With r²SCAN+D3, we obtain for fcc iridium a unit cell volume (4 atoms) of 56.24 Å³ and a volume per atom of 14.06 Å³.
Calculations on YInAl$_2$N$_4$ [I$\bar{4}$] with DFT-PBEsol yield a unit cell volume of 210.8 Å³ and a number of atoms in the cell of 16.
Calculations on W$_8$Hg [I4/mmm] with r²SCAN+SOC yield a unit cell volume (Z = 2) of 294.7 Å³.
With DFT-r2SCAN, we obtain for BaZn$_2$Ga$_2$N$_4$ [P4$_2$/m] a cell volume (Z = 2) of 235.6 Å³.